First-principles data

Crystal  Space group  Theory  Result
Mn2I5Cl  Pm, no. 6  r2SCAN+U+rVV10  distance between the nearest manganese and chlorine atoms 2.44 angstrom; distance between the nearest manganese and iodine atoms 2.85 angstrom
C22H18O8  P-1  r2SCAN+rVV10  distance between the nearest hydrogen and oxygen atoms 0.97 angstrom; distance between the nearest carbon and hydrogen atoms 1.08 angstrom; distance between the nearest carbon and oxygen atoms 1.23 angstrom; shortest C–C bond length 1.38 angstrom
Sr-Ag-Al compound SrAg2Al2  I4/mmm, no. 139  r²SCAN  distance between the nearest silver and aluminum atoms 2.64 angstrom; shortest Al–Al bond length 2.64 angstrom; distance between the nearest strontium and silver atoms 3.47 angstrom
Sr-Rh-Sn compound Sr2Rh5Sn4  Fmmm, no. 69  r²SCAN  distance between the nearest rhodium and tin atoms 2.58 angstrom; distance between the nearest strontium and tin atoms 3.44 angstrom
Fr2NaAmCl6  Fm-3m  r2SCAN+rVV10  distance between the nearest americium and chlorine atoms 2.69 angstrom; distance between the nearest sodium and chlorine atoms 2.72 angstrom; distance between the nearest francium and chlorine atoms 3.82 angstrom
BaMn8O16 (barium manganese oxide)  P2/c, no. 13  r2SCAN+U  distance between the nearest manganese and oxygen atoms 1.82 angstrom; distance between the nearest barium and oxygen atoms 2.85 angstrom
In2GaF6 (indium gallium fluoride)  C2/m, no. 12  r²SCAN  distance between the nearest gallium and fluorine atoms 1.88 angstrom; distance between the nearest indium and fluorine atoms 2.11 angstrom
C4H4Br2O4  P2_1/c, no. 14  r2SCAN+rVV10  distance between the nearest hydrogen and oxygen atoms 1.00 angstrom; distance between the nearest carbon and hydrogen atoms 1.09 angstrom; distance between the nearest carbon and oxygen atoms 1.22 angstrom; distance between the nearest carbon and bromine atoms 1.96 angstrom
La2PtCuGe2 (lanthanum platinum copper germanide)  P-6m2, no. 187  r²SCAN  distance between the nearest copper and germanium atoms 2.48 angstrom; distance between the nearest platinum and germanium atoms 2.48 angstrom; distance between the nearest lanthanum and germanium atoms 3.26 angstrom
AgAu6Ge  P4/mmm  r²SCAN  distance between the nearest silver and gold atoms 2.91 angstrom; shortest Au–Au bond length 2.91 angstrom; distance between the nearest gold and germanium atoms 2.91 angstrom
ZrIr3B2 (zirconium iridium boride)  P6/mmm, no. 191  r²SCAN  distance between the nearest iridium and boron atoms 2.18 angstrom; shortest Zr–Zr bond length 3.04 angstrom
Rb3ClF2  Immm, no. 71  r2SCAN+rVV10  distance between the nearest rubidium and fluorine atoms 2.67 angstrom; distance between the nearest rubidium and chlorine atoms 3.42 angstrom
La2Hf2O7 (lanthanum hafnium oxide)  Cmc2_1, no. 36  r²SCAN  distance between the nearest hafnium and oxygen atoms 2.01 angstrom; distance between the nearest lanthanum and oxygen atoms 2.37 angstrom
Na2CaPbCl8  P2/m  r2SCAN+rVV10  distance between the nearest lead and chlorine atoms 2.53 angstrom; distance between the nearest calcium and chlorine atoms 2.61 angstrom; distance between the nearest sodium and chlorine atoms 2.65 angstrom
Ba3Mg7Ga4  C2/m  r²SCAN  distance between the nearest magnesium and gallium atoms 2.83 angstrom; distance between the nearest barium and gallium atoms 3.43 angstrom
Ca3Cu2O4Cl2  I4/mmm, no. 139  r²SCAN  distance between the nearest copper and oxygen atoms 1.92 angstrom; distance between the nearest calcium and oxygen atoms 2.46 angstrom; distance between the nearest copper and chlorine atoms 2.79 angstrom